Computed values

Task: estimate the HSE06 result for interstitial O in Ga4SiO8 [C2/m].
Answer: (+/0) charge transition level above the VBM 1.89 eV, donor ionization energy (+/0) 2.70 eV, (0/2−) charge transition level above the VBM 2.21 eV and (0/2−) charge transition level below the CBM 2.38 eV

Q: What does HSE06 give for Pb on Si's site in amorphous SiO2 (mean over sites) (remark: this method failed its lab check; a learned potential made the glass; HSE06 spreads holes too much in silica)?
A: The (+/0) charge transition level above the VBM is 0.32 eV, the donor ionization energy (+/0) is 7.17 eV, the acceptor ionization energy (0/−) is 4.19 eV, the (0/−) charge transition level below the CBM is 3.30 eV, the (−/2−) charge transition level above the VBM is 4.87 eV and the (−/2−) charge transition level below the CBM is 2.62 eV.